Computed values

| compound | symmetry | system | theory | remark | result |
|---|---|---|---|---|---|
| orthorhombic iron disilicide | - | Si vacancy (V_Si), 16g site at (0.13, 0.23, 0.45) | r2SCAN with HSE06 band edges | further charges may be stable | zero phonon line (electron capture at charge -1) 0.91 eV; relaxation energy (electron capture at charge -1) 0.11 eV; emission peak if radiative (electron capture at charge -1) 0.80 eV; emission width at 300 K (electron capture at charge -1) 0.18 eV |
| monoclinic aluminum orthoniobate | - | Cl replacing O (Cl_O), Wyckoff site 4i, x = 0.37, y = 0, z = 0.81 | r2SCAN with HSE06 band edges | further charges may be stable | zero phonon line (hole capture at charge 0) 3.58 eV; relaxation energy (hole capture at charge 0) 0.93 eV; mean phonon energy (hole capture at charge 0) 86 meV; lower bound on the Huang Rhys factor (hole capture at charge 0) 10.8; classical barrier to nonradiative capture (hole capture at charge 0) 1.89 eV; emission peak if radiative (hole capture at charge 0) 2.65 eV |
| LaCuSe2 | P21/c | Mn on Cu's site | r2SCAN with HSE06 band edges | further charges may be stable | zero phonon line (hole capture at charge 0) 1.42 eV; relaxation energy (hole capture at charge 0) 0.20 eV; mean phonon energy (hole capture at charge 0) 19 meV; emission peak if radiative (hole capture at charge 0) 1.22 eV |
| ClErMoO4 | C2/m | Cr replacing Mo (Cr_Mo) | r2SCAN with HSE06 band edges | further charges may be stable | zero phonon line (hole capture at charge -1) 2.46 eV; relaxation energy (hole capture at charge -1) 1.17 eV; mean phonon energy (hole capture at charge -1) 72 meV; lower bound on the Huang Rhys factor (hole capture at charge -1) 16.1; classical barrier to nonradiative capture (hole capture at charge -1) 0.36 eV; emission peak if radiative (hole capture at charge -1) 1.29 eV |
| O26Si4Sr3Ta6 | P-62m | Al replacing Si (Al_Si) | r2SCAN with HSE06 band edges | further charges may be stable | zero phonon line (electron capture at charge 0) 3.50 eV; relaxation energy (electron capture at charge 0) 1.61 eV; mean phonon energy (electron capture at charge 0) 57 meV; lower bound on the Huang Rhys factor (electron capture at charge 0) 28.0; classical barrier to nonradiative capture (electron capture at charge 0) 0.56 eV; emission peak if radiative (electron capture at charge 0) 1.89 eV |
| RbZn2(BO3)Cl2 | R32 | O vacancy | r2SCAN with HSE06 band edges | further charges may be stable | zero phonon line (electron capture at charge +2) 3.02 eV; relaxation energy (electron capture at charge +2) 1.78 eV; mean phonon energy (electron capture at charge +2) 27 meV; lower bound on the Huang Rhys factor (electron capture at charge +2) 67.3; classical barrier to nonradiative capture (electron capture at charge +2) 0.22 eV; emission peak if radiative (electron capture at charge +2) 1.24 eV |
| AsP3Sn2Zn2 | C2 | Sb replacing Sn (Sb_Sn) | r2SCAN with HSE06 band edges | - | zero phonon line (hole capture at charge 0) 1.10 eV; relaxation energy (hole capture at charge 0) 0.25 eV; mean phonon energy (hole capture at charge 0) 29 meV; lower bound on the Huang Rhys factor (hole capture at charge 0) 8.7; classical barrier to nonradiative capture (hole capture at charge 0) 0.72 eV; emission peak if radiative (hole capture at charge 0) 0.85 eV |
| hexagonal barium aluminum oxide | P63 | Ti replacing Al (Ti_Al), 6c lattice site at (0.15, 0.33, 0.7) in reduced coordinates | r2SCAN with HSE06 band edges | - | zero phonon line (hole capture at charge 0) 4.91 eV; relaxation energy (hole capture at charge 0) 1.67 eV; mean phonon energy (hole capture at charge 0) 66 meV; lower bound on the Huang Rhys factor (hole capture at charge 0) 25.2; classical barrier to nonradiative capture (hole capture at charge 0) 1.58 eV; emission peak if radiative (hole capture at charge 0) 3.24 eV |